Computed values

* BaAg2SiTe2Se2 in C2, holes in the valence band: r2SCAN+SOC (remark: The undoped crystal's own electrons and holes change the coefficient by 10 μV/K or more up to 10¹⁸ per cm³ at 600 K and up to 10¹⁹ at 900 K, and the second set's often at heavier doping and lower temperature too. Those values hang on the gap, and on giving electrons and holes the same relaxation time. r2SCAN usually makes a gap too narrow. HSE06 gives these bands a gap of 0.93 eV) peak τ-scaled power factor σS²/τ at 300 K 2.7 ×10¹⁰ W/(m K² s), peak τ-scaled power factor σS²/τ at 600 K 7.3 ×10¹⁰ W/(m K² s), peak τ-scaled power factor σS²/τ at 900 K 13 ×10¹⁰ W/(m K² s)
* BaSn2S5 in Pccn, holes: r2SCAN+SOC peak τ-scaled power factor σS²/τ at 300 K 12 ×10¹⁰ W/(m K² s), peak τ-scaled power factor σS²/τ at 600 K 16 ×10¹⁰ W/(m K² s), peak τ-scaled power factor σS²/τ at 900 K 17 ×10¹⁰ W/(m K² s)
* Rb2Te5 in C2/m, holes in the valence band: HSE06+SOC (S²σ/τ)_max at T = 300 K subject to abs(S) ≥ 100 μV/K 3.0 ×10¹⁰ W/(m K² s)
* Mg6HfS8 in Fm-3m, holes in the valence band: HSE06+SOC peak τ-scaled power factor σS²/τ at 300 K 13 ×10¹⁰ W/(m K² s), peak τ-scaled power factor σS²/τ at 600 K 37 ×10¹⁰ W/(m K² s), peak τ-scaled power factor σS²/τ at 900 K 56 ×10¹⁰ W/(m K² s)
* C2H6Ag2N12 in C2/c, conduction electrons: HSE06+SOC (remark: The electrons are so heavy that they may hop rather than move in bands, which the calculation assumes) peak τ-scaled power factor σS²/τ at 300 K 4.1 ×10¹⁰ W/(m K² s), peak τ-scaled power factor σS²/τ at 600 K 4.2 ×10¹⁰ W/(m K² s), peak τ-scaled power factor σS²/τ at 900 K 3.5 ×10¹⁰ W/(m K² s)
* Sr2Mg3H10 in C2/m, holes in the valence band: HSE06+SOC peak τ-scaled power factor σS²/τ at 300 K 10 ×10¹⁰ W/(m K² s), peak τ-scaled power factor σS²/τ at 600 K 23 ×10¹⁰ W/(m K² s), peak τ-scaled power factor σS²/τ at 900 K 33 ×10¹⁰ W/(m K² s)
* Ca2Ga2SiO6(OH)2 in I-42m, conduction electrons: r2SCAN+SOC peak τ-scaled power factor σS²/τ at 300 K 2.8 ×10¹⁰ W/(m K² s), peak τ-scaled power factor σS²/τ at 600 K 7.7 ×10¹⁰ W/(m K² s), peak τ-scaled power factor σS²/τ at 900 K 14 ×10¹⁰ W/(m K² s)
* BaZrO3 in I4/mcm, conduction electrons: HSE06+SOC peak τ-scaled power factor σS²/τ at 300 K 12 ×10¹⁰ W/(m K² s), peak τ-scaled power factor σS²/τ at 600 K 39 ×10¹⁰ W/(m K² s), peak τ-scaled power factor σS²/τ at 900 K 75 ×10¹⁰ W/(m K² s)
* Mg3ZnO4 in R-3m, holes: HSE06+SOC peak τ-scaled power factor σS²/τ at 300 K 13 ×10¹⁰ W/(m K² s), peak τ-scaled power factor σS²/τ at 600 K 34 ×10¹⁰ W/(m K² s), peak τ-scaled power factor σS²/τ at 900 K 53 ×10¹⁰ W/(m K² s)
* RuB2 in Pmmn, holes in the valence band: r2SCAN+SOC (remark: The undoped crystal's own electrons and holes change the coefficient by 10 μV/K or more up to 10²¹ per cm³ at 300 K, up to 10²¹ at 600 K and up to 10²¹ at 900 K, and the second set's often at heavier doping and lower temperature too. Those values, of which some even have their sign reversed, hang on the overlap, and on giving electrons and holes the same relaxation time. r2SCAN can close a real gap. HSE06 gives these bands no gap) peak τ-scaled power factor σS²/τ at 300 K 0.024 ×10¹⁰ W/(m K² s), peak τ-scaled power factor σS²/τ at 600 K 0.018 ×10¹⁰ W/(m K² s)
* V2WO8 in Cm, conduction electrons: HSE06+SOC peak τ-scaled power factor σS²/τ at 300 K 13 ×10¹⁰ W/(m K² s), peak τ-scaled power factor σS²/τ at 600 K 25 ×10¹⁰ W/(m K² s), peak τ-scaled power factor σS²/τ at 900 K 32 ×10¹⁰ W/(m K² s)
* Y3PO3 in C2/m, holes in the valence band: r2SCAN+SOC peak τ-scaled power factor σS²/τ at 300 K 20 ×10¹⁰ W/(m K² s), peak τ-scaled power factor σS²/τ at 600 K 50 ×10¹⁰ W/(m K² s), peak τ-scaled power factor σS²/τ at 900 K 69 ×10¹⁰ W/(m K² s)